Simulation summary

compound  symmetry  theory  volume of the unit cell [Å³]  number of atoms in the cell
orthorhombic TaTi3Co2  Fmm2, no. 42  vdW-DF3-opt2  348.8  24